Computed values

BrCsO3U (P21/m); r2SCAN shifted to the HSE06 gap + SOC; index of refraction at 20° to the a-axis for a wavelength of 589 nm: 1.88; 589 nm refractive index for polarization 35° off the c-axis: 1.92; refractive index nb at 589 nm: 2.01
ordered ZnSn0.5Ge0.5As2 (I-4); r2SCAN shifted to the HSE06 gap; refractive index for 589 nm light polarised normal to the c axis: 4.44; RI at 589 nm (along c): 4.52
C11H5AuCl2F5N (P-1); r2SCAN+rVV10 shifted to the HSE06 gap; index of refraction at 50° to the a-axis for a wavelength of 589 nm: 1.64; n(589 nm) nearly ⊥ ab: 1.92; index of refraction at 23° to the b-axis for a wavelength of 589 nm: 1.96
potassium scandium oxide K5ScO4 (Pmmn); r2SCAN shifted to the HSE06 gap; refractive index at 589 nm for light polarized along a: 1.68; refractive index nb at 589 nm: 1.69; RI at 589 nm (along c): 1.66
As2GeO4 (P21/c); r2SCAN shifted to the HSE06 gap; 589 nm refractive index for polarization 41° off the c-axis: 2.02; refractive index nb at 589 nm: 2.04; index of refraction at 21° to the a-axis for a wavelength of 589 nm: 2.09
calcium molybdenum oxide CaMo2O4 (Pnma); r2SCAN+U shifted to the HSE06 gap; refractive index at 589 nm for light polarized along a: 2.36; refractive index nb at 589 nm: 2.50; RI at 589 nm (along c): 2.41
C3H6F3O3SSe2 (P-1); r2SCAN+rVV10 shifted to the HSE06 gap; 589 nm refractive index for polarization 45° off the c-axis: 1.71; index of refraction at 45° to the a-axis for a wavelength of 589 nm: 2.32; index of refraction at 9° to the b-axis for a wavelength of 589 nm: 3.01
C5H5AgN2O2 (P21/c); r2SCAN+rVV10 shifted to the HSE06 gap; refractive index nb at 589 nm: 1.70; 589 nm refractive index for polarization 33° off the c-axis: 1.83; index of refraction at 17° to the a-axis for a wavelength of 589 nm: 1.91